First-principles data

When Mg on Hf's site next to interstitial Li in monoclinic HfO2 in P21/c is calculated with hybrid DFT (HSE06) (remark: the host may rearrange around Mg_Hf–Li_i(+1); the host may rearrange around Mg_Hf(+2)), the pairing energy (positive if bound) for Fermi level at the host's own trapped hole's level is 0.03 eV.
We ran DFT (r2SCAN) on an oxygen–germanium divacancy (V<sub>O</sub>–V<sub>Ge</sub>) in rutile GeO<sub>2</sub> (remark: v_Ge–v_O can rearrange into a lower defect; v_Ge can rearrange into a lower defect) and found that its pairing energy (positive if bound) for V<sub>Ge</sub>′′′ + V<sub>O</sub><sup>••</sup> ⇌ (V<sub>Ge</sub>–V<sub>O</sub>)′ is 3.95 eV.
When the titanium–lithium complex (Ti<sub>Ga</sub>–Li<sub>Ga</sub>) in monoclinic Ga<sub>2</sub>O<sub>3</sub> is calculated with PBE0, the pairing energy (positive if bound) for Li<sub>Ga</sub><sup>•</sup> + Ti<sub>Ga</sub><sup>•</sup> ⇌ (Li<sub>Ga</sub>–Ti<sub>Ga</sub>)<sup>••</sup> is 0.00 eV, the pairing energy (positive if bound) for Li<sub>Ga</sub><sup>×</sup> + Ti<sub>Ga</sub><sup>•</sup> ⇌ (Li<sub>Ga</sub>–Ti<sub>Ga</sub>)<sup>•</sup> is 0.52 eV, the pairing energy (positive if bound) for Li<sub>Ga</sub>′ + Ti<sub>Ga</sub><sup>•</sup> ⇌ (Li<sub>Ga</sub>–Ti<sub>Ga</sub>)<sup>×</sup> is 0.86 eV and the pairing energy (positive if bound) for Li<sub>Ga</sub>′′ + Ti<sub>Ga</sub><sup>•</sup> ⇌ (Li<sub>Ga</sub>–Ti<sub>Ga</sub>)′ is 1.30 eV.
When the potassium–sulfur complex (K<sub>i</sub>–S<sub>O</sub>) in quartz (SiO<sub>2</sub>) in P3<sub>2</sub>21 is calculated with hybrid DFT (HSE06) (remark: S_O–K_i(+2) is lower with its parts further apart; S_O(+2) may not be converged; the host may rearrange around S_O(+2)), the pairing energy (positive if bound) for Fermi energy at the valence band edge is -1.04 eV.